DFT results

Task: estimate the PBEsol result for orthorhombic Hg5FeZr6 (Immm).
Answer: cell volume (24 atoms) 479.6 Å³

Task: estimate the r²SCAN result for tetragonal Ir2NaAs2 (I4/mmm).
Answer: cell volume V 198.1 Å³, number of formula units Z 2 and volume per atom 19.81 Å³